{"formula": "tetragonal CuAl2", "sg": "I4/mmm, no. 139", "xc": "r2SCAN meta-GGA", "unit cell volume [Å³]": 85.20, "number of atoms in the cell": 6, "volume per atom [Å³]": 14.20}
{"formula": "orthorhombic In2TiO5", "sg": "Pnma, no. 62", "xc": "r2SCAN meta-GGA", "unit cell volume [Å³]": 380.8, "number of atoms in the cell": 32, "volume per atom [Å³]": 11.90}